{"formula": "InBO2", "sg": "P41", "xc": "r2SCAN", "computed band gap of the nonpolar reference structure [eV]": 1.60}
{"formula": "BiNbO4", "sg": "#36", "xc": "r2SCAN", "computed band gap of the nonpolar reference structure [eV]": 2.24}